Within r²SCAN, MoNb$_{6}$V [I4/mmm, No. 139] is found to have a formation energy relative to the convex hull of 28 meV/atom, an energy of cohesion of 6.13 eV atom⁻¹, a DOS(E$_{F}$) of 1.11 per eV per atom, an unrenormalised electronic heat capacity coefficient of 20.96 mJ/(mol K²) and a mass density of 8.49 g/cm^3. CoPd [Pmma] was studied in r²SCAN, where its formation energy relative to the convex hull equals 56 meV/atom, its energy of cohesion equals 4.38 eV atom⁻¹, its DOS(E$_{F}$) equals 0.64 per eV per atom, its unrenormalised electronic heat capacity coefficient equals 3.02 mJ/(mol K²) and its mass density equals 10.45 g/cm^3. Within PBEsol+DMFT, FeN$_{2}$Sr [Cmce, No. 64] is found to have an electronic heat capacity coefficient of 12.796 mJ/(mol K²). ZrAlSb2 [Amm2] was studied in r²SCAN, where its formation energy relative to the convex hull equals 62 meV/atom, its energy of cohesion equals 4.08 eV atom⁻¹, its DOS(E$_{F}$) equals 0.27 per eV per atom, its unrenormalised electronic heat capacity coefficient equals 2.56 mJ/(mol K²), its mass density equals 6.53 g/cm^3 and its E$_{form}$ (SOC) equals -0.492 eV atom⁻¹. Au$_{3}$InSn$_{4}$Sr$_{2}$ [P$\bar{4}$m2, No. 115] was studied in r²SCAN, where its formation energy relative to the convex hull equals 12 meV/atom, its energy of cohesion equals 3.48 eV atom⁻¹, its DOS(E$_{F}$) equals 0.23 per eV per atom, its unrenormalised electronic heat capacity coefficient equals 5.5 mJ/(mol K²), its mass density equals 8.73 g/cm^3 and its E$_{form}$ (SOC) equals -0.556 eV atom⁻¹. Au8Al3 with Pd on 16 of 32 Au sites was studied in r²SCAN, where its volume change on formation from the elements equals -3.14 %, its ΔH$_{f}$ equals -0.5322 eV/atom and its energy relative to competing phases equals 0.0359 eV/atom. Within r²SCAN, NiPSc [Pnma, No. 62] is found to have a formation energy relative to the convex hull of 0.0 meV/atom, an energy of cohesion of 5.30 eV atom⁻¹, a DOS(E$_{F}$) of 0.05 per eV per atom, an unrenormalised electronic heat capacity coefficient of 0.36 mJ/(mol K²) and a mass density of 5.39 g/cm^3. Cr$_{5}$S$_{8}$ [C2/m, No. 12] was studied in r2SCAN, harmonic, at constant volume, where its harmonic vibrational heat capacity at 298 K calculated with r2SCAN equals 286 J/(mol K). rock-salt scandium nitride (ScN) was studied in r²SCAN, where its average linear CTE at 300 K equals 7.382 ppm/K, its mode-averaged Grüneisen parameter at T = 300 K equals 1.737, its C$_{p}$ at 300 K equals 37.96 J/(mol K) and its absolute entropy at 298.15 K equals 29.90 J/(mol K). Measurements on it find a linear thermal expansion coefficient of 8.4 10⁻⁶/K (face-centred cubic, 293 to 1343 K), a heat capacity of 37 J/(mol K) and a standard entropy of 7.1 cal/(mol K) (298 K). Within r²SCAN, BaPd$_{3}$Si$_{2}$ [P6/mmm, No. 191] is found to have a formation energy relative to the convex hull of 88 meV/atom, an energy of cohesion of 4.61 eV atom⁻¹, a DOS(E$_{F}$) of 0.59 per eV per atom, an unrenormalised electronic heat capacity coefficient of 8.40 mJ/(mol K²) and a mass density of 7.55 g/cm^3. Cl$_{5}$Sn$_{2}$Tl [I4/mcm, No. 140] was studied in r2SCAN+rVV10, where its 50 K vibrational entropy equals 80.8 J/(mol K), its 100 K vibrational entropy equals 172.0 J/(mol K), its 200 K vibrational entropy equals 292.8 J/(mol K), its 298 K vibrational entropy equals 368.8 J/(mol K), its 600 K vibrational entropy equals 506.4 J/(mol K) and its 1000 K vibrational entropy equals 607.2 J/(mol K). Ba3Au4Zn2Al2 [P-3m1] was studied in r²SCAN, where its formation energy relative to the convex hull equals 92 meV/atom, its energy of cohesion equals 3.27 eV atom⁻¹, its DOS(E$_{F}$) equals 0.58 per eV per atom, its unrenormalised electronic heat capacity coefficient equals 15.1 mJ/(mol K²), its mass density equals 7.72 g/cm^3 and its E$_{form}$ (SOC) equals -0.566 eV atom⁻¹. Sr2Ir3PdSb4 [P-4m2] was studied in r²SCAN, where its formation energy relative to the convex hull equals 17 meV/atom, its energy of cohesion equals 4.58 eV atom⁻¹, its DOS(E$_{F}$) equals 0.49 per eV per atom, its unrenormalised electronic heat capacity coefficient equals 11.4 mJ/(mol K²), its mass density equals 9.94 g/cm^3 and its E$_{form}$ (SOC) equals -0.641 eV atom⁻¹. Within r²SCAN, Cu$_{2}$F$_{8}$KSn [P$\bar{1}$, No. 2] is found to have a formation energy relative to the convex hull of 88 meV/atom, an energy of cohesion of 3.86 eV atom⁻¹, a DOS(E$_{F}$) of 0.35 per eV per atom, an unrenormalised electronic heat capacity coefficient of 10.0 mJ/(mol K²), a mass density of 4.05 g/cm^3 and an E$_{form}$ (SOC) of -2.281 eV atom⁻¹. palladium aluminate (PdAl2O4) [I$\bar{4}$2d, No. 122] was studied in a learned potential, quasi-harmonic to first order, at constant pressure, without any electrons' part, on a structure that the potential relaxed and DFT didn't, where its C$_{p}$ at 300 K (MLIP) equals 116.2 J/(mol K). Within r2SCAN+rVV10, CrSe$_{4}$Te [C2/m, No. 12] is found to have a C$_{V}$,m at 50 K of 49.8 J/(mol K), a C$_{V}$,m at 100 K of 102.6 J/(mol K), a C$_{V}$,m at 200 K of 134.4 J/(mol K), a C$_{V}$,m at 298 K of 142.2 J/(mol K), a C$_{V}$,m at 600 K of 147.6 J/(mol K) and a C$_{V}$,m at 1000 K of 148.8 J/(mol K).